First-principles data

When magnesium-site lithium in Cd2HgMgS4 in I-42m is calculated with DD-RSH-CAM, the charge-state transition level (+/-) referenced to the VBM is 1.13 eV and the charge-state transition level (+/-) under the CBM is 1.66 eV. We ran r2SCAN+rVV10 on RbSbS2 in P-1 and found that its bulk modulus B is 22 GPa.